DFT results

formula	symmetry	system	expt.	method	remark	result
CuHgZnGaTe4	I-4	temperature: 300	-	Boltzmann equation in PET-MAD, on a structure that the potential relaxed and DFT didn't	-	mean lattice thermal conductivity κ_L at 300 K (BTE, machine learning potential) 2.98 W m⁻¹ K⁻¹; lattice thermal conductivity (LTC) along the highest-LTC direction, MLFF-based BTE, 300 K 3.08 W m⁻¹ K⁻¹; smallest principal value of the MLIP-based BTE lattice thermal conductivity tensor at 300 K 2.77 W m⁻¹ K⁻¹; κ_L anisotropy (max/min) at 300 K from the phonon BTE with an ML potential 1.11; orientation-averaged phonon thermal conductivity at 300 K excluding phonon-isotope scattering (BTE with MLIP force constants) 3.00 W m⁻¹ K⁻¹; average phonon linewidth as a percentage of frequency at 300 K from a BTE calculation with a machine learning potential (MLP) 1.72 %
CaPtZnAl2	I4mm	(100) surface, 6.2 Å film	-	SevenNet-l3i5 (machine-learned potential)	-	surface energy σ 1.0 J m⁻²
Ag3Zn2F8	C2/m	-	-	DFT-r2SCAN	-	paramagnetic Curie–Weiss temperature 262 K
Si33.33O66.67 glass	-	Eu substitutional on Si (Eu_Si), mean across sites	-	DFT-r2SCAN	the same calculation in HSE06 failed its lab check; a learned potential made the glass	(0/-) charge transition level above the VBM 1.59 eV; (-/2-) charge transition level above the VBM 5.86 eV
Cs2MnTe2	Ibam	-	-	r2SCAN+rVV10	-	energy above the convex hull 0.0 meV per atom; cohesive energy E_c 3.12 eV/atom; ρ 4.47 g cm⁻³; ΔE_f with SOC -1.113 eV/atom
ZnPtTeO6	P-31c	holes	-	HSE06 + SOC	-	thermoelectric power at 900 K and a carrier density of 1e+18 cm⁻³ 846 μV/K; thermoelectric power at 900 K and a carrier density of 1e+19 cm⁻³ 648 μV/K; thermoelectric power at 900 K and a carrier density of 1e+20 cm⁻³ 449 μV/K; thermoelectric power at 900 K and a carrier density of 1e+21 cm⁻³ 249 μV/K
amorphous Hf0.9La0.1O1.67N0.19 on 3C-SiC	-	-	-	r2SCAN with hybrid band edges	a learned potential made the glass; this method failed its lab check	conduction band offset (insulator minus the semiconductor) 2.077 eV; valence band offset (barrier for holes from the semiconductor into the insulator) 0.805 eV
Cs2CoFeS4	Fddd	-	-	r2SCAN+rVV10	-	density of electronic states at ε_F 0.33 per eV per atom
ZnMnSe2	P3m1	-	-	r2SCAN and PBEsol+U	-	static relative permittivity 9
C20H28CoN4O12	P-1	-	-	DFT-HSE06	-	calculated bandgap energy 3.8 eV
brannerite-type MgV2O6	-	-	-	DFT-r2SCAN	-	G-modulus 39 GPa; E-modulus 96 GPa
Ba5P2OS	Cmc21	-	-	r2SCAN+rVV10 and r2SCAN	-	elastic tensor component C11 76.3 GPa; elastic tensor component C12 31.5 GPa; elastic tensor component C13 27.8 GPa; elastic tensor component C22 46.0 GPa; elastic tensor component C23 28.7 GPa; elastic tensor component C33 38.0 GPa
Nb2MnIr5	Amm2	-	-	DFT-r2SCAN	-	density of states at the Fermi level with spin-orbit coupling 0.38 per eV per atom; cohesive energy E_c including the spin-orbit interaction 6.59 eV/atom
half-Heusler ScPtSb	-	C substitutional on Sb (C_Sb), at the chemical potential limit most favorable to the defect	-	r2SCAN with HSE06 band edges	-	formation energy with the Fermi level at midgap 4.39 eV
MgAgAs-type YAuPb	-	holes	-	HSE06 + SOC	-	thermoelectric power at 600 K and a carrier density of 1e+18 cm⁻³ -39 μV/K; thermoelectric power at 600 K and a carrier density of 1e+19 cm⁻³ -34 μV/K; thermoelectric power at 600 K and a carrier density of 1e+20 cm⁻³ 18 μV/K; thermoelectric power at 600 K and a carrier density of 1e+21 cm⁻³ 37 μV/K
Sc4In2O9	P-3c1	-	-	DFT-r2SCAN	-	elastic tensor component C11 314 GPa; elastic tensor component C12 159 GPa; elastic tensor component C13 121 GPa; elastic tensor component C33 255 GPa; elastic tensor component C44 80.6 GPa; elastic tensor component C14 8.9 GPa
Li2PaCoH8	P2/m	-	-	DFT-r2SCAN	-	volume magnetization μ_0M 0.24 T; Fermi-level spin polarization 80 %
CdUO4	Cmmm	evaluated at temperature T = 600 K	-	DFT-r2SCAN	-	cubic anharmonic force as a percentage of the harmonic force at classical thermal displacements 21; 4ph percentage of the scattering rate of heat-carrying modes 16; percentage of lattice thermal conductivity from wave-like tunnelling 10
ZnS	P3m1	-	ZnS (phase not stated): density 4.08 g/cm³ (CVD); ZnS (zincblende, F-43m): cohesive energy 3.11 eV per atom	DFT-r2SCAN	-	energy above the convex hull 0.0 meV per atom; cohesive energy E_c 3.19 eV/atom; ρ 4.13 g cm⁻³
AlN	-	under biaxial strain of -2.25% in the (11-20) plane, other dimensions fixed	-	DFT-r2SCAN	-	mean NN distance 1.857 Å; smallest first-neighbour distance of aluminum 1.857 Å; longest Al bond length in the first coordination shell 1.870 Å
ErTaIr6(211) slab	P4/mmm	-	-	DFT-r2SCAN	-	workfunction 4.3 eV
HfZrO4	Cmmm	+0.5% biaxial strain in the (100) plane	-	PBE0	-	calculated minimum direct band gap 6.012 eV
BaAgVTe3(100) slab	P2_1/m	d_slab = 7.8 Å	-	HISS	-	highest spin moment of any atom 2.298 Bohr magnetons
C32H34N4O2	P-1	-	-	r2SCAN+rVV10	-	electron effective mass 15.00 m_e